Simulation summary

formula	symmetry	system	functional	remark	result
Rb2Y2SnS6 (rubidium yttrium tin sulfide)	No. 12	-	r²SCAN+rVV10	-	electrons per atom (filled shells, Rb 4p) 6.0; band centre from the valence band top (filled shells, Rb 4p) -10.02 eV; electrons per atom (filled shells, Y 4d) 1.7; electrons per atom (filled shells, Sn 5s) 1.1; band centre from the valence band top (filled shells, Sn 5s) -7.24 eV; electrons per atom (filled shells, Sn 5p) 1.9
1L PdSe2 contacted by CuZn(110)	-	-	r²SCAN+rVV10	the sheet didn't stay whole	unrelaxed work of separation 2.47 J/m²; spacing 2.11 Å; work function of the contact 4.82 eV; change of vacuum level on adding the sheet 0.178 eV
K2NaAcBr6 (potassium sodium actinium bromide)	No. 14	-	r²SCAN+rVV10	-	nearest neighbours (Na–Br) 2.93 Å; nearest neighbours (Ac–Br) 3.02 Å; nearest neighbours (K–Br) 3.26 Å
TaNbMoCr	F-43m	-	r²SCAN	-	states at Fermi level with spin-orbit coupling 0.76 per eV per atom
ordered Cd0.5Zn0.5Se	No. 31	-	r²SCAN+rVV10	-	bulk modulus 60 GPa
AgRb2AsS4	No. 2	(10-1) slab, Ag termination above Rb2S2, from the bulk band edges	HSE06	-	surface ionization energy 5.26 eV
Ba2ZrSnO6 (barium zirconium tin oxide)	No. 225	-	GGA-PBEsol	-	highest zone-centre vibration of the computed cell 771.0 cm⁻¹
C19H13BrO3S	No. 2	-	r²SCAN+rVV10	-	electron mass (at 4° from b) 1.4 m_e; electron mass (at 6° from the normal to the bc plane) 3.4 m_e